Computed values

Within hybrid DFT (HSE06), Ca4Mn3TiO10 (calcium manganese titanium oxide) (P1) is found to have a calculated gap of one spin of 2.80 eV.
C14H16CuN6S2 (Cmc21) was studied in hybrid DFT (HSE06), where its sizes of the largest moments within atomic spheres (Cu) equals 0.73 μB.
Within r²SCAN+SOC, YB3O6 (Pca21) is found to have a valence spin splitting of 0.00 meV and a conduction spin splitting of 0.00 meV.
V4O3F9 (P1) was studied in r²SCAN+U, where its energy above hull equals 3 meV/atom and its density equals 3.52 g/cm³.
intermetallic NbWFe4 (F-43m) was studied in DFT (r2SCAN), where its reflectance (450 nm) equals 58 %, its reflectance (550 nm) equals 60 %, its reflectance (633 nm) equals 60 % and its reflectance (650 nm) equals 59 %.
Within DFT (r2SCAN), Mg4MnB10 (magnesium manganese boride) (P6/mmm) is found to have a log moment slope with log volume of 0.75 and a hydrostatic bulk modulus of 157 GPa.
EuMoO4Br (P-1) was studied in DFT (r2SCAN), where its energy of formation equals -2.41 eV/atom.
intermetallic ScZr7 (P-6m2) was studied in DFT (r2SCAN), where its mean surface energy of the equilibrium shape equals 1.77 J/m², its share of the equilibrium shape on its main form of face equals 47 %, its flatness of the equilibrium shape equals 1, its elongation of the equilibrium shape equals 1.06, its sphericity of the equilibrium shape equals 0.97 and its formation energy of a 5 nm particle equals 0.318 eV per atom.
Nb4Ru5Zn (P4/mmm) was studied in DFT (r2SCAN), where its unscreened plasma energy of free electrons equals 3.81 eV, its least unscreened plasma energy over polarisations equals 1.68 eV, its lowest plasmon equals 13.76 eV, its sunlight absorbed by an opaque piece equals 41 %, its daylight through a 10 nm film equals 13 % and its width of hyperbolic range equals 0.00 eV.
Cu4AuSi (copper gold silicide) (Imma) was studied in DFT (r2SCAN), where its energy of formation equals 0.01 eV/atom.
Within r²SCAN+rVV10, Rb2SrCuCl5 (rubidium strontium copper chloride) (Cmc21) is found to have a mean electron mass of 0.45 m_e.
FeSi-type ZrSb was studied in DFT (r2SCAN), where its plasma energy equals 3.8 eV, its root mean square Fermi speed equals 0.54 ×10⁶ m/s, its coupling weighted logarithmic mean phonon energy equals 16 meV, its coupling weighted root mean square phonon energy equals 18 meV, its lambda times mean square phonon energy equals 95 meV² and its phonon energy below which half of lambda lies equals 17 meV.
Within r²SCAN+U, SrNi(SeO4)2 (R-3) is found to have a mean Bader charge (Sr) of 1.72 e, a mean Bader charge (Ni) of 1.45 e, a mean Bader charge (Se) of 2.94 e and a mean Bader charge (O) of -1.13 e.
Within DFT (r2SCAN), BaZnGe (P-6m2) is found to have a shear modulus of 32.0 GPa, a Young's modulus of 77.5 GPa, a Poisson ratio of 0.21, a density of 5.54 g/cm³, a hydrostatic bulk modulus of 44.6 GPa and a universal anisotropy index of 0.19.
RhPd4Pt15 (P4/mmm) was studied in DFT (r2SCAN), where its calculated band gap with spin-orbit coupling equals 0.00 eV.
CsCo2MnBr8 (cesium cobalt manganese bromide) (R-3) was studied in hybrid DFT (HSE06), where its calculated gap of one spin equals 4.56 eV.